1. HfAuGa (space group F-43m): GGA-PBE conventional cell volume 247.1 Å³, number of formula units Z 4, volume per atom 20.59 Å³
2. TiNi$_{3}$Cu$_{2}$ (space group P4/mmm): r²SCAN+SOC unit cell volume 69.87 Å³, number of formula units Z 1, volume per atom 11.64 Å³
3. α-cristobalite-like CO$_{2}$ (space group P4$_{1}$2$_{1}$2): SevenNet-l3i5 (machine-learned potential) unit-cell volume (Z = 4) 95.31 Å³, volume per atom 7.942 Å³
4. In$_{2}$Al$_{3}$As$_{4}$Sb (space group I-4m2): GGA-PBEsol cell volume 523.2 Å³, number of formula units Z 2, volume per atom 26.16 Å³
5. InAlTe$_{2}$ (space group R-3m): SevenNet-0 (machine-learned potential) volume of the unit cell (hexagonal axes) 353.5 Å³, number of formula units Z 3
6. Cs$_{2}$LiNiCl$_{6}$ (space group P-3m1): r²SCAN+U+rVV10 unit cell volume 256.0 Å³, number of atoms in the cell 10
7. SrCaSi (space group Pnma): HSE unit-cell volume 364.8 Å³, number of atoms in the cell 12
8. Rh$_{2}$RuAl$_{4}$ (space group R3m): r²SCAN+rVV10 unit cell volume (hexagonal axes) 300.4 Å³, number of atoms in the cell 21, volume per atom 14.30 Å³
9. Sr$_{3}$In$_{4}$Sn$_{4}$ (space group Immm): r²SCAN unit cell volume (22 atoms) 680.0 Å³, volume per atom 30.91 Å³
10. ZnNi$_{9}$O$_{4}$(OH)$_{8}$F$_{4}$ (space group P2/m): r²SCAN+U unit cell volume 293.8 Å³, number of formula units Z 1
11. Pb$_{3}$SnSe$_{3}$I$_{2}$ (space group R3m): r²SCAN+rVV10 cell volume V (hexagonal axes) 880.7 Å³, number of formula units Z 3
12. Mn$_{2}$RuGaN (space group P4/mmm): GGA-PBEsol cell volume (Z = 1) 55.79 Å³
13. OsCu$_{5}$ (space group Cmmm): HSE unit-cell volume 147.4 Å³, number of atoms in the cell 12, volume per atom 12.29 Å³
14. LaRu$_{2}$Al$_{5}$ (space group Immm): r²SCAN volume of the unit cell 291.4 Å³, number of atoms in the cell 16
15. ThZr2O6 (space group C2/m): GGA-PBEsol unit cell volume 260.0 Å³, number of atoms in the cell 18
16. Cs$_{4}$Sn$_{2}$BrCl$_{3}$I$_{4}$ (space group C2/m): GGA-PBEsol cell volume V 1179 Å³, number of atoms in the cell 28, volume per atom 42.12 Å³
17. Mn$_{3}$ZnN (space group Pm-3m): DFT-LDA cell volume V (Z = 1) 50.18 Å³
18. LiPd2Ag3 (space group P4/mmm): r²SCAN+rVV10 volume of the unit cell 93.06 Å³, number of atoms in the cell 6, volume per atom 15.51 Å³
19. Ta$_{2}$Ti$_{3}$WMo$_{10}$ (space group Pmmm): MACE-MPA-0 (machine-learned potential) volume of the unit cell 258.1 Å³, number of atoms in the cell 16
20. YAu$_{3}$P (space group P4mm): mBEEF (remark: doubtful: it relaxed to a cell whose proportions differ from the given one's by over 8%) unit-cell volume (Z = 1) 94.55 Å³
21. LuCuO$_{3}$ (space group Pbcm): r²SCAN volume of the unit cell 232.9 Å³, number of atoms in the cell 20
22. fluorite MgF2 (space group Fm-3m): GGA-PBE unit cell volume (12 atoms) 124.2 Å³
23. Ca8SnPbO10 (space group P4): GGA-PBEsol cell volume (20 atoms) 286.2 Å³, volume per atom 14.31 Å³
24. Ir$_{2}$AuZn$_{3}$ (space group P2/m): HISS conventional cell volume (6 atoms) 83.99 Å³